At the r²SCAN+rVV10 level, ScMgBi2 (R3m) shows a nearest neighbours (Sc–Bi) of 2.99 Å and a nearest neighbours (Mg–Bi) of 3.04 Å.

At the r2SCAN meta-GGA level, Pd2Pt8Cu (C2/m) shows a nearest neighbours (Pd–Cu) of 2.66 Å and a nearest neighbours (Pt–Pt) of 2.67 Å.

According to r2SCAN meta-GGA, Ba6Cd2In (Fmmm) has a nearest neighbours (Ba–In) of 3.62 Å and a nearest neighbours (Ba–Cd) of 3.63 Å.

According to r2SCAN meta-GGA, Al2Sn4Y3 (C2/m, monoclinic) has a nearest neighbours (Al–Sn) of 2.78 Å and a nearest neighbours (Y–Sn) of 3.04 Å.

According to r2SCAN meta-GGA, LiCaAl3N4 (I41/a) has a nearest neighbours (Al–N) of 1.84 Å, a nearest neighbours (Li–N) of 1.97 Å and a nearest neighbours (Ca–N) of 2.53 Å.

According to r²SCAN+rVV10, KNpPo2 (R-3m) has a nearest neighbours (Np–Po) of 3.26 Å and a nearest neighbours (K–Po) of 3.56 Å.

According to r2SCAN meta-GGA, B2BaCdO5 (C2, monoclinic) has a nearest neighbours (B–O) of 1.36 Å, a nearest neighbours (Cd–O) of 2.16 Å and a nearest neighbours (Ba–O) of 2.71 Å.

According to r²SCAN+U, FeAl2O4 (Imma) has a nearest neighbours (Al–O) of 1.78 Å and a nearest neighbours (Fe–O) of 2.07 Å.